DFT results

NbPt3 in Pm-3m, +1.5% uniaxial strain along [001]
functional: MACE-MPA-0 (machine-learned potential)
strain energy: 2.003 meV atom⁻¹
stress along the uniaxial loading direction (positive for tension): 2.660 GPa

L12 TiIr3 in Pm-3m, No. 221
functional: r²SCAN
remark: without LO-TO splitting
maximum zone-center phonon frequency (no LO-TO splitting): 211 cm^-1

Cl8 Rb2 Tl1 U1 in P2/m, No. 10
functional: r²SCAN+U
volume per atom: 38.4 Å³/atom

Cu1 F6 Ir1 in C2/c, No. 15
functional: r²SCAN
Pugh's ductility index (B/G): 2.25
longitudinal sound velocity: 3.45 km s⁻¹
shear sound velocity: 1.82 km s⁻¹
v_m: 2.04 km s⁻¹
characteristic Debye temperature Θ: 265 K
theoretical minimum κ_L: 0.75 W/(m K)

La32RuSb23 in I-4
functional: GGA-PBEsol
magnetic moment per atom: 0.00 Bohr magnetons per atom

Cr1 I1 Te2 in C2/m, No. 12
functional: DFT-LDA
max. atomic spin moment m_s: 3.033 μB

Nd2 Pb1 Pd1 in P2_1/c, No. 14
functional: r²SCAN
theoretical density: 9.05 g/cc
formation energy ΔE_cp relative to the most competing phases: 40 meV atom⁻¹
D(E_F): 0.63 per eV per atom

Al2 Ga1 Ni3 in P4/mmm, No. 123
functional: r²SCAN
bare intraband plasma frequency ħω_p: 7.00 eV
minimum unscreened plasma energy over polarizations: 6.73 eV
energy of the lowest plasmon mode: 18.07 eV
opaque-surface solar absorptance α_sol: 38 %
light transmittance τ_v of a 10 nm layer: 41 %
spectral width of the hyperbolic regime: 0.00 eV

NaZnSc(SO4)3 in R3c
functional: r²SCAN
minimum S–O interatomic distance: 1.46 Å
minimum Zn–O interatomic distance: 2.03 Å
minimum Sc–O interatomic distance: 2.05 Å
minimum Na–O interatomic distance: 2.39 Å

BaS3 in P-421m, Se on S's site, site 2c at 0 0.5 0.21, in the growth that favours it most
functional: r²SCAN+rVV10 with HSE06 band edges
remark: further charges may be stable
E_form at the VBM (q = +1): 0.00 eV
E_form at the VBM (q = 0): 0.10 eV

amorphous Ti28.2Al6.2O65.6
functional: r²SCAN+rVV10
remark: a learned potential made the glass
mass per unit volume: 3.81 g/cc

ZrMo2O8 in C2/c
functional: HSE
calculated lowest direct bandgap: 4.45 eV
calculated band gap with SOC: 4.35 eV